NaHgCl3 in Pnma was studied in r2SCAN+rVV10, where its unit cell volume (20 atoms) equals 517.4 Å³ and its volume per atom equals 25.87 Å³. Within r²SCAN, CsNb16V9Cr12Si6Te2 in P-6m2 is found to have a volume of the conventional unit cell (Z = 1) of 738.8 Å³. Pt2Al in I4/mmm was studied in PET-OMat-S (machine-learned potential), where its volume of the unit cell equals 89.40 Å³ and its number of atoms in the cell equals 6. Within MACE-MPA-0+D3(BJ) (machine-learned potential), BaPdO3 in C2/m is found to have a conventional cell volume (Z = 4) of 301.7 Å³. Within Tersoff (force field), SiGe in P3m1 is found to have a cell volume V of 170.2 Å³ and a number of formula units Z of 4. Within MACE-MPA-0 (machine-learned potential), Cu12InGaSn2 in P-6m2 is found to have a unit cell volume of 224.1 Å³, a number of atoms in the cell of 16 and a volume per atom of 14.01 Å³. Within r2SCAN+rVV10, orthorhombic perovskite BiInO3 in Pna21 is found to have a cell volume of 278.4 Å³ and a number of atoms in the cell of 20. Mn2HfSe4 in P4122 was studied in r²SCAN, where its unit-cell volume (Z = 4) equals 672.8 Å³ and its volume per atom equals 24.03 Å³.